Simulation summary

In2Bi [#225]
functional: r2SCAN
formation energy per atom: 0.09 eV atom⁻¹

CdClF [R-3m]
functional: r2SCAN+rVV10
formation energy per atom: -1.98 eV atom⁻¹

Sc4Ag3In2 [#12]
functional: r2SCAN
formation energy per atom: -0.33 eV atom⁻¹

HfMnPd6 [P63/mmc]
functional: r2SCAN
remark: doubtful: it includes the strain energy of another functional's geometry
formation energy per atom: -0.62 eV atom⁻¹

Ag8SiS6 [#33]
functional: SCAN
remark: it relaxed far from the starting structure
formation energy per atom: -0.28 eV atom⁻¹

LiBiO2(OH)2 [#15]
functional: r2SCAN+rVV10
formation energy per atom: -1.26 eV atom⁻¹

Pb5Se4Te [#160]
functional: r2SCAN+SOC
formation energy per atom: -0.43 eV atom⁻¹

TiMnRu2 [#123]
functional: r2SCAN
formation energy per atom: -0.49 eV atom⁻¹

Mg2CoPd [#225]
functional: r2SCAN
formation energy per atom: -0.23 eV atom⁻¹

Sr2CuOsO6 [#87]
functional: r2SCAN
formation energy per atom: -1.97 eV atom⁻¹

VFe3B4 [Pmmn]
functional: r2SCAN
formation energy per atom: -0.42 eV atom⁻¹

Pb2SeTe [#59]
functional: PBEsol
formation energy per atom: -0.41 eV atom⁻¹

Pt6AlSn [P4/mmm]
functional: r2SCAN
formation energy per atom: -0.56 eV atom⁻¹

KBaAs [#194]
functional: WC
formation energy per atom: -0.79 eV atom⁻¹

Cd2Sn2AsSb3 [#5]
functional: HSE06
formation energy per atom: -0.11 eV atom⁻¹

Ce3Pd20Si6 [Fm-3m]
functional: r2SCAN
formation energy per atom: -0.80 eV atom⁻¹

HfTa3V4 [Cmmm]
functional: r2SCAN
formation energy per atom: 0.08 eV atom⁻¹

MgCdSi2S6 [#146]
functional: r2SCAN+D3(BJ)-ATM
remark: doubtful: it includes the strain energy of another functional's geometry
formation energy per atom: -0.87 eV atom⁻¹

NbAu2 [#191]
functional: PBEsol
formation energy per atom: -0.20 eV atom⁻¹

HfIr8 [#139]
functional: SCAN
remark: doubtful: it includes the strain energy of another functional's geometry
formation energy per atom: -0.26 eV atom⁻¹

Ta4GeC2 [#63]
functional: r2SCAN
formation energy per atom: -0.55 eV atom⁻¹

α-Ni2SiO4
functional: r2SCAN+U
formation energy per atom: -2.05 eV atom⁻¹
experiment: formation enthalpy = -329.4 kcal/mol (298 K, from 800-1100 C equilibria, heat capacity assumed equal to Fe2SiO4, CO/CO2 equilibrium)

Cs3YPu2Se6 [#12]
functional: r2SCAN+rVV10
formation energy per atom: -1.90 eV atom⁻¹

La5S7 [C2/m]
functional: r2SCAN+rVV10
formation energy per atom: -2.49 eV atom⁻¹

La3ZnAl [#63]
functional: r2SCAN
formation energy per atom: -0.29 eV atom⁻¹

KLiLaTaO5 [#129]
functional: r2SCAN
formation energy per atom: -3.03 eV atom⁻¹

Nb2Ta4Mo3 [#164]
functional: SevenNet-0 (machine-learned potential)
formation energy per atom: -0.19 eV atom⁻¹

Mn4Fe3 [#191]
functional: r2SCAN
formation energy per atom: 0.07 eV atom⁻¹

Ni5In2Pb [#139]
functional: PBEsol
formation energy per atom: 0.06 eV atom⁻¹

Sc2AsSe [#166]
functional: OFR2
remark: doubtful: it includes the strain energy of another functional's geometry
formation energy per atom: -1.67 eV atom⁻¹

Bi3InSe6 [Pm]
functional: r2SCAN+rVV10
formation energy per atom: -0.49 eV atom⁻¹

NaAgC2 [P4/mmm]
functional: PBEsol
formation energy per atom: 0.48 eV atom⁻¹